* CdZrF6 [Fm-3m]: r2SCAN volume 18.9 Å3/atom
* tetragonal Ba$_3$Sr$_{12}$Mg [P4/mmm]: r2SCAN net magnetic moment μ 0.03 Bohr magnetons per atom
* tetragonal cobalt digermanide [P4$_2$/mnm]: LDA calculated E$_g$ 0.00 eV [experiment: CoGe2 (phase not stated): band gap = 0 eV (metallic, no gap)]
* rhombohedral ordered In$_{0.5}$Ga$_{0.5}$As$_{0.5}$P$_{0.5}$ [R3m]: r2SCAN+rVV10 and r2SCAN square of the largest thickness-shear coupling factor k 0.4 %, maximum e$_{31}$,f 0.17 C/m2, maximum thin-film energy harvesting figure of merit 0.24 GPa
* monoclinic SrVP$_2$O$_8$ [C2/m]: r2SCAN net magnetic moment μ 0.08 Bohr magnetons per atom
* monoclinic TlBeInF$_4$ [P2$_1$/m]: HSE06 calculated E$_g$ 2.48 eV
* tetragonal Rb$_2$BaFeO$_4$ [I-4]: r2SCAN+U ΔE$_{hull}$ 68 meV/atom, calculated density 4.51 g/cm3
* rhombohedral Bi$_6$GeTe$_{10}$ [R-3m]: HSE06+SOC thermopower S (undoped, a direction, 300 K) -35 μV/K, thermopower S (undoped, a direction, 600 K) -14 μV/K, thermopower S (undoped, a direction, 900 K) -26 μV/K
* rhombohedral Sc$_3$Hf$_5$As$_8$ [R-3m]: r2SCAN As 4p-band center vs. E$_F$ (occupied states) -4.01 eV
* tetragonal CrNi$_{14}$Cu [P4/mmm]: r2SCAN Cr-site V$_{zz}$ -0.42 ×10²¹ V/m², EFG asymmetry parameter η at the Cr site 0.00, absolute value of eQV_zz/h at the chromium nucleus 1.52 MHz, highest nuclear quadrupole resonance frequency of chromium 0.758 MHz, Cu-site V$_{zz}$ 0.02 ×10²¹ V/m²
* rhombohedral ordered Mg$_{0.75}$Cd$_{0.25}$S$_{0.25}$Te$_{0.75}$ [R3m]: r2SCAN+D3(BJ)-ATM lowest q = 0 optical phonon frequency ν$_{opt}$ (minus sign if imaginary) 49.49 cm⁻¹, mean electronic dielectric constant ε$_∞$ 5.267, static refractive index n(0) averaged over directions 2.295, birefringence n$_∥$ − n$_⊥$ relative to the optic axis -0.046
* monoclinic Hf$_2$(PO$_4$)$_2$(SeO$_4$) [Cc]: r2SCAN shifted to the HSE06 gap direct absorption onset at α = 1 μm⁻¹ 5.80 eV, calculated onset–gap separation (E$_{onset}$ − E$_{gap}$) 0.24 eV, direct absorption onset at α = 10 μm⁻¹ 7.18 eV, α$_{direct}$ at λ = 589 nm 0.00 per μm, limiting efficiency of a 0.5-micrometre-thick solar cell based on the direct absorption spectrum 0.0 %
* Rb4NaMn3Br12 [Im-3m]: r2SCAN+U+rVV10 Rb-site V$_{zz}$ -0.14 ×10²¹ V/m², EFG asymmetry parameter η at the Rb site 0.00, absolute value of eQV_zz/h at the rubidium nucleus 0.467 MHz, highest nuclear quadrupole resonance frequency of rubidium 0.233 MHz, Na-site V$_{zz}$ 0.00 ×10²¹ V/m², Mn-site V$_{zz}$ -3.55 ×10²¹ V/m²
* monoclinic ditin trioxide [C2/m], (20-1) slab, terminated by Sn over O: r2SCAN+rVV10 energy per unit area to cleave the crystal 23.2 meV/Å^2, average surface stress (f$_{xx}$ + f$_{yy}$)/2 (positive in tension) 0.0 N/m
* monoclinic La$_6$PdSe$_5$ [C2/m]: r2SCAN+rVV10 K$_0$ 72 GPa
* rhombohedral CoRh$_2$Ga$_4$ [R-3m]: r2SCAN Co-site V$_{zz}$ -0.73 ×10²¹ V/m², EFG asymmetry parameter η at the Co site 0.60, absolute value of eQV_zz/h at the cobalt nucleus 7.41 MHz, highest nuclear quadrupole resonance frequency of cobalt 1.53 MHz